Simulation summary

- tetragonal Sr2MgCu4Ga3 (space group P-4m2): DFT-r2SCAN ħω_p 4.78 eV, vF,rms 5.56 ×10⁵ m/s, figure of merit ρ0λ 12.8 ×10⁻¹⁶ Ω m², minimum plasma energy ħω_p 3.77 eV, Drude plasma energy (maximum over directions) 5.21 eV, ρ × λ (best axis) 10.6 ×10⁻¹⁶ Ω m²
- triclinic W8NbMo (space group P-1), (001) biaxial strain, ε = -4.5%: DFT-r2SCAN lowest zone-center optical phonon frequency (negative if imaginary) 141.2 cm^-1
- CaDy4Zn5 (space group P4/mmm): linear response in r2SCAN electron-phonon coupling strength 0.60
- trigonal InAl2As2Bi (space group P3m1): SevenNet-0 (machine-learned potential) (remark: without LO-TO splitting) highest-frequency Γ mode without LO–TO splitting 319 cm^-1
- orthorhombic CsSmGeS4 (space group P212121): r2SCAN+rVV10 (remark: 4f levels left out) distance to the convex hull 0.0 meV atom⁻¹, ρ_calc 4.15 g/cm^3 [experiment: density 4.12 g/cm³ (orthorhombic, calculated from X-ray cell)]
- Al5PAsSb3 (space group Imm2), at 1 GPa: DFT-r2SCAN mean atomic volume 25.7 Å^3/atom
- Rb4RuO4 (space group C2/m): DFT-HSE06 computed smallest valence-to-conduction band separation at the same k-point 2.12 eV
- orthorhombic RbHfF5 (space group Cmce): DFT-r2SCAN ρ_calc 5.71 g/cm^3, energy relative to competing phases -24 meV atom⁻¹, cohesive energy Ec 5.50 eV/atom
- rhombohedral RbScIn2I6 (space group R3): PET-MAD-S 1.6 (machine-learned potential) elastic stiffness coefficient c44 5.15 GPa, Poisson's ratio (Hill) 0.413, longitudinal wave velocity of the polycrystalline aggregate 1.767 km s⁻¹, aggregate shear-wave velocity VS 0.681 km s⁻¹, Debye temperature derived from elastic moduli 64.24 K
- orthorhombic ScCoB2 (space group Pnma): a learned potential, on a structure that the potential relaxed and DFT didn't V_MLIP (MLIP-relaxed geometry, not DFT-relaxed) 10.05 Å^3/atom, ΔEf with both energy and relaxation from an ML potential instead of DFT -0.668 eV/atom, energy relative to competing phases from a machine-learning potential, on a geometry optimized with the potential but not with DFT 32 meV atom⁻¹
- MnRhTiO6 (space group P-31c): r2SCAN+U total magnetic moment per atom 0.22 μ_B/atom
- amorphous Hf0.6Si0.4O1.22N0.52 on 4H-SiC: r2SCAN with hybrid band edges (remark: a learned potential made the glass) valence band offset (4H-SiC relative to Hf0.6Si0.4O1.22N0.52) 1.243 eV